First-principles data

tetragonal La2NiPtPd4B in I4mm, no. 107 by MACE-MPA-0 (machine-learned potential) => unit-cell volume (Z = 2) 312.0 Å³
orthorhombic InNbCl5 in Imma, no. 74 by PET-MAD-S 1.6 (machine-learned potential) => unit cell volume (Z = 4) 925.8 Å³
monoclinic MgZnO2 in Cm, no. 8 by rigid-ion Morse (force field) => volume of the unit cell (16 atoms) 189.5 Å³, volume per atom 11.84 Å³
C5Sn3 in R3m by HSE06 hybrid DFT => volume of the conventional unit cell (hexagonal axes, Z = 3) 328.2 Å³
trigonal Bi2CN2O2 in P-3m1, no. 164 by DFT-LDA => unit cell volume 107.8 Å³, number of atoms in the cell 7
Zn2AsI in I-42d by r2SCAN+rVV10 => conventional cell volume 428.2 Å³, number of atoms in the cell 16
monoclinic Na8Cr7WO16 in P2/m, no. 10 by r2SCAN+U => unit cell volume (32 atoms) 331.5 Å³, volume per atom 10.36 Å³
cubic Cr3Si in Pm-3n, no. 223 by DFT (PBE) => cell volume (8 atoms) 91.92 Å³, volume per atom 11.49 Å³
Sr6La2Al4O15 in Cmc21 by r2SCAN meta-GGA => unit cell volume (Z = 4) 1526 Å³
tetragonal Sr3HfFe2O9 in P4/mmm, no. 123 by SevenNet-l3i5 (machine-learned potential) => unit cell volume (Z = 1) 192.8 Å³
NbRu4Al3 in Cmmm by HSE06 hybrid DFT => volume of the conventional unit cell 219.9 Å³, number of atoms in the cell 16
CuAlO2 in R-3m by PET-OMAD-S (machine-learned potential) => unit-cell volume (hexagonal axes) 110.5 Å³, number of atoms in the cell 12, volume per atom 9.210 Å³